Ag2CuGaF6 (C2/m)
functional: GGA-PBEsol
cell volume V: 269.0 Å³
number of atoms in the cell: 20
volume per atom: 13.45 Å³

Ca$_2$HgCdS$_4$ (P3m1)
functional: GGA-PBE
cell volume V: 230.9 Å³
number of atoms in the cell: 8
volume per atom: 28.86 Å³

AlIn$_2$Ca$_3$ (Cmmm)
functional: PET-MAD-S 1.6 (machine-learned potential)
cell volume V (12 atoms): 328.9 Å³

ZrAuAl (P-6m2)
functional: r²SCAN
cell volume V (3 atoms): 55.38 Å³
volume per atom: 18.46 Å³

Al$_2$Ag$_5$Y (I4/mmm)
functional: PET-OMat-S (machine-learned potential)
cell volume V: 301.0 Å³
number of formula units Z: 2
volume per atom: 18.81 Å³

Co$_8$SiGe$_3$ (P$\bar{6}$m2)
functional: r²SCAN
cell volume V (12 atoms): 131.7 Å³

PdIrSc$_2$ (P4/mmm)
functional: HISS
cell volume V: 68.67 Å³
number of formula units Z: 1

Ca3TeO6 (P21/c)
functional: HSE06
cell volume V (Z = 2): 259.6 Å³

HfSi$_3$O$_8$ (C2/m)
functional: optB88-vdW
cell volume V: 216.9 Å³
number of atoms in the cell: 24
volume per atom: 9.038 Å³

Mo$_3$Na$_2$CsO$_6$ (P$\bar{3}$m1)
functional: r2SCAN+U
cell volume V (Z = 1): 159.0 Å³
volume per atom: 13.25 Å³

PrAsSe (P4/nmm)
functional: r²SCAN
cell volume V: 148.1 Å³
number of formula units Z: 2

AuAgRhY$_3$Mg$_3$ (P$\bar{6}$)
functional: r²SCAN
cell volume V: 200.8 Å³
number of atoms in the cell: 9

Au$_3$PdRbC$_6$N$_6$ (P312)
functional: GGA-PBEsol
cell volume V (Z = 1): 322.5 Å³

Ti$_2$ScKO$_6$ (I$\bar{4}$2m)
functional: MACE-MPA-0 (machine-learned potential)
cell volume V: 224.7 Å³
number of atoms in the cell: 20

K3DyV2O8 (P-3m1)
functional: r²SCAN
cell volume V: 228.1 Å³
number of formula units Z: 1

AlIrRhTa (Pmmm)
functional: rMS-RPBEl
cell volume V (4 atoms): 59.62 Å³
volume per atom: 14.91 Å³

NbTiCN (P4/mmm)
functional: r²SCAN
cell volume V (Z = 1): 41.85 Å³

InLa$_3$B (Pm$\bar{3}$m)
functional: r²SCAN
cell volume V: 152.9 Å³
number of atoms in the cell: 5

CuNb$_2$Sc$_2$P$_4$ (P$\bar{6}$m2)
functional: r²SCAN
cell volume V (9 atoms): 147.8 Å³

AuScW2O8 (C2/c)
functional: r²SCAN
cell volume V: 604.8 Å³
number of formula units Z: 4

AgTiB (Cmcm)
functional: r²SCAN
cell volume V (12 atoms): 151.2 Å³
volume per atom: 12.60 Å³

NiSi (C2/m)
functional: r²SCAN
cell volume V (8 atoms): 99.02 Å³
volume per atom: 12.38 Å³

Sr$_2$BaO$_3$ (P$\bar{3}$m1)
functional: r2SCAN+D3(BJ)
cell volume V (6 atoms): 109.6 Å³

Li$_2$TeBr$_6$ (P$\bar{3}$1m)
functional: HSE06+D3
cell volume V (9 atoms): 256.5 Å³

CsH2I (Pmmn)
functional: optB88-vdW
cell volume V: 247.6 Å³
number of formula units Z: 2

GaGd$_4$SbS$_9$ (Aea2)
functional: PBE0
cell volume V: 2706 Å³
number of atoms in the cell: 120

chalcopyrite cadmium germanium arsenide
functional: rev-vdW-DF2
cell volume V: 413.8 Å³
number of atoms in the cell: 16

GaZrSi (P$\bar{6}$m2)
functional: AM05
cell volume V: 50.44 Å³
number of atoms in the cell: 3

EuCo6Ga6 (P6/mmm)
functional: PBE+U
cell volume V: 183.0 Å³
number of formula units Z: 1
volume per atom: 14.08 Å³

CoGe2 (Fm-3m)
functional: r²SCAN
cell volume V: 175.7 Å³
number of formula units Z: 4

MnTi3V2(PO4)6 (R3)
functional: r2SCAN+U
cell volume V (hexagonal axes): 1327 Å³
number of formula units Z: 3
volume per atom: 12.29 Å³

TiRh5 (Cmmm)
functional: LDA
cell volume V (Z = 2): 160.7 Å³